r2SCAN predicts that Sr2CaAg2Al7 [R-3m] has an optical dielectric constant (real part, 633 nm) of -8.4 and an ε2 at 633 nm of 20.
r2SCAN predicts that Ca₄Mg₃ [P6/mmm] has an optical dielectric constant (real part, 633 nm) of -11 and an ε2 at 633 nm of 3.3.
r2SCAN predicts that NpOSe [P4/nmm] has an optical dielectric constant (real part, 633 nm) of 8.3 and an ε2 at 633 nm of 8.1.
r2SCAN predicts that CaAg₅Zn₇ [Imm2] has an optical dielectric constant (real part, 633 nm) of -21 and an ε2 at 633 nm of 8.4.